First-principles data

- Al3Mg3Sc2 (P-6m2, no. 187): DFT (r2SCAN) bandwidth of hyperbolic dispersion 0.00 eV, average interband ε₂ between 800 and 2500 nm 37
- Bi2RhMg6 (P-62m, no. 189): DFT (r2SCAN) bandwidth of hyperbolic dispersion 0.00 eV, average interband ε₂ between 800 and 2500 nm 22
- SnNi2Ca2 (C2/c, no. 15): DFT (r2SCAN) bandwidth of hyperbolic dispersion 0.00 eV, average interband ε₂ between 800 and 2500 nm 29
- Co2Ni3 (I4/mmm): DFT (r2SCAN) bandwidth of hyperbolic dispersion 0.00 eV, average interband ε₂ between 800 and 2500 nm 37